Calculated properties

Crystal  Symmetry  System  Functional  Remark  Result
strontium iron oxide (Sr₅Fe₅O₁₄)  Pmmm  -  r²SCAN  -  volume 11.9 Å³/atom
AgC₃N₂H₆S  P1̄  n-type carriers  r²SCAN + SOC  -  highest power factor over relaxation time (300 K) 5.4 ×10¹⁰ W/(m K² s); highest power factor over relaxation time (600 K) 12 ×10¹⁰ W/(m K² s); highest power factor over relaxation time (900 K) 17 ×10¹⁰ W/(m K² s)
calcium gallium tin oxide (Ca₂Ga₂Sn₂O₉)  Pbcn  119Sn Mössbauer parameters  r²SCAN  -  isomer shift against CaSnO3 or SnO2 (Sn) 0.17 mm/s; quadrupole splitting (Sn) 0.76 mm/s; field gradient Vzz (Sn) 7.99 ×10²¹ V/m²; field gradient's asymmetry (Sn) 0.99
1T-TiS2  P-3m1  +1% uniaxial strain along [11-20]  rVV10  -  lowest optical phonon at the zone centre (negative if imaginary) 98.33 cm⁻¹
intermetallic Ba₄Pd₃Ga  Pmm2  -  r²SCAN  -  wavelength (dip in reflectance) 430 nm; reflectance (dip in reflectance) 40 %
intermetallic Rh₃In₄  R3̄m  -  SCAN  doubtful: it includes the strain energy of another functional's geometry  formation energy -0.49 eV/atom
MnCr₃(PO₄)₄  Pm  -  r²SCAN+U  -  elastic constant (C46) 8.7 GPa
Ga₂CS  P4̄m2  -  PET-OMAD-S+D3(BJ) (machine-learned potential)  without LO-TO splitting  highest zone-center phonon 662 cm-1
Bi3SbTe6  R-3m  -  HSE06 + SOC  -  undoped Seebeck coefficient (300 K) 65 μV/K; undoped Seebeck coefficient (600 K) 25 μV/K; undoped Seebeck coefficient (900 K) 8 μV/K
aluminum nitride (AlN)  -  vacancy–germanium complex (v_{N}–Ge_{Al})  HSE06  -  transition level above valence band (+3/+2) 0.02 eV; transition level below conduction band (+3/+2) 5.58 eV; transition level above valence band (+2/+1) 3.00 eV; transition level below conduction band (+2/+1) 2.59 eV; transition level above valence band (+1/0) 3.41 eV; transition level below conduction band (+1/0) 2.19 eV
Ca₂AsI  R3̄m  -  r²SCAN + SOC  -  undoped Seebeck coefficient with scattering by density of states (900 K) -880 μV/K
La2CuPtO6  P21/m  -  r²SCAN+U  -  mean Bader charge (La) 2.16 e; mean Bader charge (Cu) 1.16 e; mean Bader charge (Pt) 1.55 e; mean Bader charge (O) -1.17 e
lanthanum nickel arsenide (LaNi₃As₂)  C2/m  -  r²SCAN  -  volume 16.2 Å³/atom
intermetallic Ti₂AgZn  P4mm  -  r²SCAN  -  field gradient Vzz (Ag) -1.00 ×10²¹ V/m²; field gradient's asymmetry (Ag) 0.00; field gradient Vzz (Zn) -0.56 ×10²¹ V/m²; field gradient's asymmetry (Zn) 0.00; quadrupole coupling size (Zn) 1.66 MHz; highest NQR line (Zn) 0.498 MHz
Mg4Ag3Zn  R-3m  -  r²SCAN  -  shear modulus 30.5 GPa; Young's modulus 79.5 GPa; Poisson ratio 0.30; density 5.65 g/cm³; hydrostatic bulk modulus 67.2 GPa; universal anisotropy index 3.9
barium aluminum hydride (BaAlH₅)  Pna2₁  -  r²SCAN  -  formation energy -0.44 eV/atom
ScRh3Si7  R-3c  In substituting for Si (9-fold site), 1 in 28  SevenNet-l3i5 (machine-learned potential)  -  substitution energy 0.85 eV
PbTiO3  C2/c  Ni on Ti's site, site 4e at 0 0.7 0.25  HSE06  further charges may be stable  transition level above valence band (-1/-2) 1.32 eV; transition level below conduction band (-1/-2) 2.53 eV; transition level above valence band (-2/-4) 3.84 eV; transition level below conduction band (-2/-4) 0.01 eV
C₁₂H₈N₂O₆U  Cc  -  r²SCAN+rVV10 shifted to the HSE06 gap  -  refractive index at long wavelengths 1.79; electronic permittivity 3.20; refractive index at 589 nm 1.83; birefringence at long wavelengths 0.195; birefringence at 589 nm 0.216; Abbe number 29
lithium indium protactinium selenide (LiIn₂PaSe₄)  P2/m  -  r²SCAN+rVV10  -  formation energy -1.03 eV/atom
thallium magnesium tin sulfide (Tl₂MgSnS₄)  I4̄2m  -  HSE06  -  calculated least direct gap 1.45 eV
Ba₂Mg₂SeS₃  Pmm2  +1% [001] uniaxial strain  r²SCAN  -  lowest optical phonon at the zone centre (negative if imaginary) 48.66 cm⁻¹; mean electronic relative permittivity 4.706; long-wavelength refractive index (mean over directions) 2.169
AgAuBr2  C2/m  -  r²SCAN+rVV10  -  nearest neighbours (Au–Br) 2.43 Å; nearest neighbours (Ag–Br) 2.86 Å
CaCu5-type SrCu5  P6/mmm  (21-30) surface  r²SCAN  -  work function 3.20 eV